Computed values

formula  symmetry  theory  remark  result
Al4TeSe2S  P3m1  SevenNet-l3i5+D3(BJ) (machine-learned potential)  -  unit-cell volume 209.7 Å³; number of formula units Z 1
Ca2SnSb2  Immm  optB86b-vdW  -  volume of the conventional unit cell 290.6 Å³; number of atoms in the cell 10
Na5BiF8  C2/m  PBEsol  doubtful: it relaxed to a cell whose proportions differ from the given one's by over 8%  unit cell volume (28 atoms) 444.6 Å³
PbSrZr2O6  Pmm2  r2SCAN  -  cell volume 145.0 Å³; number of atoms in the cell 10; volume per atom 14.50 Å³
Al4Te2SeS  P3m1  SevenNet-0+D3(BJ) (machine-learned potential)  -  cell volume V (8 atoms) 209.1 Å³
Cs4TeSSe4  Cm  MS0  -  cell volume 816.8 Å³; number of formula units Z 2; volume per atom 40.84 Å³
Nb3C2  P4/mbm  PBEsol  -  cell volume 118.4 Å³; number of atoms in the cell 10
RbBrF2  R-3m  vdW-DF3-opt1  -  unit cell volume (hexagonal axes) 314.0 Å³; number of formula units Z 3; volume per atom 26.16 Å³
MgRhSi2  Cmcm  r2SCAN  -  conventional cell volume 241.5 Å³; number of formula units Z 4
HB3O5  P21  PBE  -  conventional cell volume 126.0 Å³; number of atoms in the cell 18
LuAlF6  P21/c  r2SCAN  -  cell volume V (16 atoms) 229.9 Å³
In2Al3As3Sb2  Imm2  r2SCAN  -  conventional cell volume 549.8 Å³; number of atoms in the cell 20; volume per atom 27.49 Å³